Calculated properties

Formula  Space group  Theory  Result
tetragonal Cs2Au2I5Cl  I4mm  PBEsol  cell volume 764.9 Å³; number of atoms in the cell 20
trigonal ordered Mg0.5Zn0.5O  P3m1  MACE-MPA-0 (machine-learned potential)  unit-cell volume 147.3 Å³; number of atoms in the cell 12
orthorhombic Ba2SrY3Ag3Sn3  Imm2  PBEsol  unit cell volume (Z = 2) 677.1 Å³
monoclinic NaVP2Se6  C2  r2SCAN+rVV10  volume of the conventional unit cell (20 atoms) 488.0 Å³
Pt3TeS5  Cm  vdW-DF-cx  volume of the conventional unit cell (Z = 2) 350.0 Å³
thiospinel CuCo2S4  -  SevenNet-0 (machine-learned potential)  volume of the conventional unit cell (Z = 8) 852.3 Å³; volume per atom 15.22 Å³
hexagonal close-packed Pb  -  PBEsol  unit-cell volume 59.80 Å³; number of atoms in the cell 2; volume per atom 29.90 Å³
rhombohedral CdHg2S2Se  R3m  r²SCAN  volume of the conventional unit cell (hexagonal axes, Z = 3) 487.4 Å³
Cu2Ag2SnSb  P4mm  MACE-MPA-0 (machine-learned potential)  cell volume V 112.2 Å³; number of formula units Z 1; volume per atom 18.70 Å³
trigonal SnMoSe4  P-3m1  rev-vdW-DF2  volume of the unit cell (Z = 2) 273.0 Å³
cubic Tl2SbBi  F-43m  PET-OMat-S (machine-learned potential)  cell volume 2630 Å³; number of atoms in the cell 64
MgGeN2  R3m  LDA  cell volume V (hexagonal axes) 141.7 Å³; number of formula units Z 3